DFT-r2SCAN run on (010)-oriented InAgMg2Se4 surface (Cm), 6.4 Å film finished: γ_surf = 0.4 J m-2
DFT-PBEsol run on Mo7Nb (I4/mmm) (remark: without LO-TO splitting) finished: highest-frequency Γ mode without LO–TO splitting = 255 cm^-1
r²SCAN with HSE06 band edges run on Tm2Ti2O7 (Fd-3m), Ti vacancy, in the growth that favours it most finished: E_form at the VBM (q = +1) = 3.60 eV, E_form at the VBM (q = 0) = 5.18 eV, E_form at the VBM (q = -1) = 6.93 eV, E_form at the VBM (q = -2) = 9.10 eV, E_form at the VBM (q = -4) = 12.02 eV
DFT-PBEsol run on Al4CuAg (P4/mmm) finished: lowest zone-centre optic mode frequency (negative when imaginary) = 128.2 cm^-1
DFT-HSE06 run on Ca3SiO (Pnma), N on Si's site finished: E(+/0) - E_VBM = 0.46 eV, E_CBM - E(+/0) = 0.15 eV
a photodiode's simulation (drift-diffusion, with HSE06's gap and carriers and r²SCAN+rVV10's spectrum) run on Ba4Bi2O (I4mm) finished: photodiode 3 dB bandwidth = 7.31 GHz, efficiency-bandwidth product = 7.31 GHz, J_sat = 748.4 A/cm², QE at 850 nm = 100 %
DFT-HSE06 run on Ge8S3Te5 (Cm), neutral V(Te) (site 3 of 3), 32-atom cell finished: calculated largest Eg near the Fermi energy = 0.525 eV, calculated E_LUMO − E_HOMO = 0.525 eV
DFT-HSE06 run on TlKO2 (R3m) finished: calculated Eg^dir = 2.132 eV